First-principles data

## Cu2ZnGeTe3S (space group Cm), interstitial Li
the study of a defect (r2SCAN+rVV10, against HSE06's band edges) results
defect's formation energy in mid-gap, under the growth that favours it: 0.73 eV
interstitial's formation energy in mid-gap, from its element: -1.03 eV

## ordered Hf0.75Zr0.25O2 (space group P1)
r2SCAN with HSE06 band edges results
remark: only lower bounds
p type limit above valence band: 0.97 eV
n type limit below conduction band: 0.26 eV